{"compound": "pyrochlore Hg2Cu2SF6", "method": "DFT (r2SCAN)", "energy above hull [meV/atom]": 7, "cohesive energy [eV/atom]": 3.04, "states at Fermi level [per eV per atom]": 0.29, "unenhanced Sommerfeld coefficient [mJ/(mol K²)]": 7.5, "density [g/cm³]": 7.23, "formation energy with spin-orbit coupling [eV/atom]": -1.503}
{"compound": "ordered Hf0.5Zr0.5As", "space_group": "P-3m1, #164", "method": "DFT (r2SCAN)", "energy above hull [meV/atom]": 0.0, "cohesive energy [eV/atom]": 5.69, "states at Fermi level [per eV per atom]": 0.31, "unenhanced Sommerfeld coefficient [mJ/(mol K²)]": 1.48, "density [g/cm³]": 8.65, "formation energy with spin-orbit coupling [eV/atom]": -1.243}
{"compound": "Zr4AuS8", "space_group": "F-43m, #216", "method": "DFT (r2SCAN)", "energy above hull [meV/atom]": 70, "cohesive energy [eV/atom]": 5.42, "states at Fermi level [per eV per atom]": 0.31, "unenhanced Sommerfeld coefficient [mJ/(mol K²)]": 9.4, "density [g/cm³]": 4.57, "formation energy with spin-orbit coupling [eV/atom]": -1.584}
{"compound": "In3Ca2Si2", "space_group": "C2/m, #12", "method": "DFT (r2SCAN)", "energy above hull [meV/atom]": 116, "cohesive energy [eV/atom]": 3.32, "states at Fermi level [per eV per atom]": 0.33, "unenhanced Sommerfeld coefficient [mJ/(mol K²)]": 5.46, "density [g/cm³]": 4.81}
{"compound": "BiZnBa2As", "space_group": "P21/m, #11", "method": "r2SCAN+rVV10", "vibrational entropy (50 K) [J/(mol K)]": 49.5, "vibrational entropy (100 K) [J/(mol K)]": 111.5, "vibrational entropy (200 K) [J/(mol K)]": 189.5, "vibrational entropy (298 K) [J/(mol K)]": 237.5, "vibrational entropy (600 K) [J/(mol K)]": 323.5, "vibrational entropy (1000 K) [J/(mol K)]": 387.0}
{"compound": "NiMg11La", "space_group": "C2/m, #12", "method": "DFT (r2SCAN)", "energy above hull [meV/atom]": 33, "cohesive energy [eV/atom]": 2.17, "states at Fermi level [per eV per atom]": 0.51, "unenhanced Sommerfeld coefficient [mJ/(mol K²)]": 15.5, "density [g/cm³]": 2.64}
{"compound": "Al4Co3(10-11)", "space_group": "R-3m, #166", "system": "t_film = 10.2 Å", "method": "PBEsol+DMFT", "electronic heat capacity coefficient γ [mJ/(mol K²)]": 29.764}
{"compound": "PtAl with Ga on 1 of 12 Al sites", "method": "DFT (r2SCAN)", "volume change on forming from the elements [%]": -7.62, "heat of formation [eV/atom]": -1.08, "energy above competing phases [eV/atom]": 0.00025}
{"compound": "GaTiSi", "space_group": "Cmcm, #63", "system": "under biaxial strain of +2.4% in the (001) plane", "method": "PBEsol+DMFT", "electronic heat capacity coefficient γ [mJ/(mol K²)]": 4.023}
{"compound": "TiSi2C3", "space_group": "P3m1, #156", "method": "DFT (PBEsol)", "entropy at 298.15 K [J/(mol K)]": 67.68}
{"compound": "VB2", "space_group": "R-3m, #166", "method": "DFT (PBEsol)", "entropy at 298.15 K [J/(mol K)]": 34.83, "observed": "VB2 (P6/mmm): standard entropy = 7.2 cal/(mol K) (298 K)"}
{"compound": "V2CrAlO6", "space_group": "R3, #146", "method": "r2SCAN+U", "isochoric heat capacity (50 K) [J/(mol K)]": 8, "isochoric heat capacity (100 K) [J/(mol K)]": 46, "isochoric heat capacity (200 K) [J/(mol K)]": 130, "isochoric heat capacity (298 K) [J/(mol K)]": 178, "isochoric heat capacity (600 K) [J/(mol K)]": 228, "isochoric heat capacity (1000 K) [J/(mol K)]": 241}
{"compound": "amorphous Al51Si25Zr24 oxide", "method": "r2SCAN+rVV10", "remark": "a learned potential made the glass", "vibrational entropy at 300 K [k_B per atom]": 1.79, "zero-point energy [meV/atom]": 88.8}
{"compound": "Ga4Rh5Nb", "space_group": "P4/mmm, #123", "method": "DFT (r2SCAN)", "energy above hull [meV/atom]": 9, "cohesive energy [eV/atom]": 5.20, "states at Fermi level [per eV per atom]": 0.31, "unenhanced Sommerfeld coefficient [mJ/(mol K²)]": 7.4, "density [g/cm³]": 10.56}
{"compound": "PO2F", "space_group": "P212121, #19", "method": "r2SCAN+rVV10", "vibrational entropy (50 K) [J/(mol K)]": 8.4, "vibrational entropy (100 K) [J/(mol K)]": 23.6, "vibrational entropy (200 K) [J/(mol K)]": 50.4, "vibrational entropy (298 K) [J/(mol K)]": 73.2, "vibrational entropy (600 K) [J/(mol K)]": 124.8, "vibrational entropy (1000 K) [J/(mol K)]": 170.4}
{"compound": "BiSc2S", "space_group": "R-3m, #166", "method": "DFT (r2SCAN)", "energy above hull [meV/atom]": 94, "cohesive energy [eV/atom]": 4.72, "states at Fermi level [per eV per atom]": 0.52, "unenhanced Sommerfeld coefficient [mJ/(mol K²)]": 4.88, "density [g/cm³]": 6.26, "formation energy with spin-orbit coupling [eV/atom]": -1.383}
{"compound": "InAlO3", "space_group": "P63/mmc", "method": "DFT (PBEsol)", "entropy at 298.15 K [J/(mol K)]": 80.40}
{"compound": "V4Ta2C3S3", "space_group": "C2/c, #15", "method": "DFT (r2SCAN)", "energy above hull [meV/atom]": 128, "cohesive energy [eV/atom]": 6.39, "states at Fermi level [per eV per atom]": 0.51, "unenhanced Sommerfeld coefficient [mJ/(mol K²)]": 14.5, "density [g/cm³]": 7.81, "formation energy with spin-orbit coupling [eV/atom]": -0.860}
{"compound": "Bi2DyO4Br", "space_group": "P4/mmm, #123", "method": "DFT (r2SCAN)", "isochoric heat capacity (50 K) [J/(mol K)]": 52.8, "isochoric heat capacity (100 K) [J/(mol K)]": 96.8, "isochoric heat capacity (200 K) [J/(mol K)]": 148.0, "isochoric heat capacity (298 K) [J/(mol K)]": 171.2, "isochoric heat capacity (600 K) [J/(mol K)]": 191.2, "isochoric heat capacity (1000 K) [J/(mol K)]": 196.8}
{"compound": "AuPt3Si6", "space_group": "R-3m, #166", "method": "DFT (r2SCAN)", "energy above hull [meV/atom]": 36, "cohesive energy [eV/atom]": 5.23, "states at Fermi level [per eV per atom]": 0.16, "unenhanced Sommerfeld coefficient [mJ/(mol K²)]": 3.9, "density [g/cm³]": 9.61, "formation energy with spin-orbit coupling [eV/atom]": -0.382}
{"compound": "YScN2", "space_group": "R-3m", "method": "DFT (r2SCAN)", "vibrational entropy (50 K) [J/(mol K)]": 2.0, "vibrational entropy (100 K) [J/(mol K)]": 13.6, "vibrational entropy (200 K) [J/(mol K)]": 45.6, "vibrational entropy (298 K) [J/(mol K)]": 74.4, "vibrational entropy (600 K) [J/(mol K)]": 136.0, "vibrational entropy (1000 K) [J/(mol K)]": 185.2}
{"compound": "Yb4OCl6", "space_group": "P63mc, #186", "method": "DFT (r2SCAN)", "isochoric heat capacity (50 K) [J/(mol K)]": 106, "isochoric heat capacity (100 K) [J/(mol K)]": 188, "isochoric heat capacity (200 K) [J/(mol K)]": 242, "isochoric heat capacity (298 K) [J/(mol K)]": 258, "isochoric heat capacity (600 K) [J/(mol K)]": 271, "isochoric heat capacity (1000 K) [J/(mol K)]": 273}
{"compound": "Pa3Eu4O12", "space_group": "P1, #1", "method": "DFT (r2SCAN)", "energy above hull [meV/atom]": 0.0, "cohesive energy [eV/atom]": 6.97, "states at Fermi level [per eV per atom]": 0.77, "unenhanced Sommerfeld coefficient [mJ/(mol K²)]": 34.4, "density [g/cm³]": 8.42, "formation energy with spin-orbit coupling [eV/atom]": -3.727}
{"compound": "GaPd12Hf3", "space_group": "P4/mmm, #123", "method": "DFT (r2SCAN)", "energy above hull [meV/atom]": 0.0, "cohesive energy [eV/atom]": 5.25, "states at Fermi level [per eV per atom]": 0.13, "unenhanced Sommerfeld coefficient [mJ/(mol K²)]": 4.8, "density [g/cm³]": 12.59, "formation energy with spin-orbit coupling [eV/atom]": -0.799}